First-principles data

1. ZrTi₂O₆ (Cm): DFT (r2SCAN) zirconium phonon band centre 181 cm⁻¹, titanium phonon band centre 331 cm⁻¹, oxygen phonon band centre 437 cm⁻¹
2. KZnBe₃F₉ (P6̄c2): DFT (r2SCAN) potassium phonon band centre 112 cm⁻¹, zinc phonon band centre 191 cm⁻¹, beryllium phonon band centre 715 cm⁻¹, fluorine phonon band centre 316 cm⁻¹
3. TiPtSi (Pnma): DFT (r2SCAN) titanium phonon band centre 222 cm⁻¹, platinum phonon band centre 123 cm⁻¹, silicon phonon band centre 350 cm⁻¹
4. AgInS₂ (R3̄m): DFT (r2SCAN) silver phonon band centre 64 cm⁻¹, indium phonon band centre 116 cm⁻¹, sulfur phonon band centre 205 cm⁻¹
5. Sn2O(C4O4)·H2O (C2/m): r2SCAN+rVV10 tin phonon band centre 117 cm⁻¹, hydrogen phonon band centre 1651 cm⁻¹, carbon phonon band centre 909 cm⁻¹, oxygen phonon band centre 439 cm⁻¹
6. SrHf(BO₃)₂ (R3̄): DFT (r2SCAN) strontium phonon band centre 122 cm⁻¹, hafnium phonon band centre 157 cm⁻¹, boron phonon band centre 903 cm⁻¹, oxygen phonon band centre 493 cm⁻¹
7. Sr₃Te₂Se (Immm): r2SCAN+rVV10 strontium phonon band centre 109 cm⁻¹, tellurium phonon band centre 94 cm⁻¹, selenium phonon band centre 110 cm⁻¹
8. KCuZrS₃ (Cmcm): DFT (r2SCAN) potassium phonon band centre 107 cm⁻¹, copper phonon band centre 130 cm⁻¹, zirconium phonon band centre 146 cm⁻¹, sulfur phonon band centre 247 cm⁻¹